DFT results

According to DFT (r2SCAN), Ga₄NiY (space group Cmcm) has a resistivity at 300 K (a) of 16 μΩ cm, a resistivity at 300 K (b) of 36 μΩ cm and a resistivity at 300 K (c) of 21 μΩ cm.